Simulation summary

Task: estimate the GGA-PBE result for ScN [P63/mmc, No. 194].
Answer: unit-cell volume (Z = 2) 47.41 Å³

Q: What does GGA-PBE give for Cs2TlBiBr6 [Fm-3m, No. 225]?
A: The unit cell volume is 1770 Å³ and the number of formula units Z is 4.

Task: estimate the CAM-B3LYP result for La2TiInO6 [R-3, No. 148].
Answer: conventional cell volume (hexagonal axes, 30 atoms) 399.4 Å³

Task: estimate the r²SCAN+U result for CuMg5O6 [C2/m, No. 12].
Answer: cell volume 224.2 Å³ and number of formula units Z 2

Q: What does DFT-LDA give for LiSc2AuO2Te2 [P-4m2, No. 115]?
A: The unit cell volume is 135.4 Å³, the number of atoms in the cell is 8 and the volume per atom is 16.92 Å³.

Task: estimate the GGA-PBE result for TlBr [P-6m2].
Answer: unit cell volume 743.7 Å³, number of atoms in the cell 14 and volume per atom 53.12 Å³

Task: estimate the r²SCAN+U result for IrMoO4 [Cmmm].
Answer: conventional cell volume 132.8 Å³ and number of atoms in the cell 12

Task: estimate the r²SCAN+rVV10 result for NaCaCu2Sb2 [P4mm, No. 99].
Answer: cell volume V (Z = 1) 132.0 Å³

Task: estimate the r²SCAN result for Ir8Zn4GaSi3 [Pm-3m].
Answer: unit cell volume (Z = 1) 211.0 Å³ and volume per atom 13.19 Å³

Q: What does vdW-DF-C09 give for RuOS [Cmmm, No. 65]?
A: The unit-cell volume (12 atoms) is 161.7 Å³ and the volume per atom is 13.48 Å³.

Q: What does r²SCAN give for CaMgGe2O6 [C2/c]?
A: The conventional cell volume (Z = 4) is 474.8 Å³.

Task: estimate the GGA-PBEsol result for Ti5Mo [P6/mmm, No. 191].
Answer: unit-cell volume (Z = 1) 96.43 Å³